| Compound | Space group | Functional | Remark | Total spin moment [μB/formula unit] |
|---|---|---|---|---|
| B5CN4 | Pmma | r2SCAN meta-GGA | - | 0.00 |
| szomolnokite (FeSO4·H2O) | C2/c | BLYP | in its own antiferromagnetic order | 0.00 |
| K3Mo10O30 | C2/m | PBE+U | - | 1.00 |
| FeScNb2O8 | P2/c, No. 13 | r²SCAN+U | - | 0.00 |
| Sr3Ti4O11 | Cmmm, No. 65 | r2SCAN meta-GGA | - | 0.00 |
| Y6MnSb2 | P-62m | r²SCAN+rVV10 | - | 1.33 |
| Sc2Mo3Ge4 | Pnma, No. 62 | r2SCAN meta-GGA | - | 0.00 |
| Ag2HgGeS4 | Pc, No. 7 | r2SCAN meta-GGA | - | 0.00 |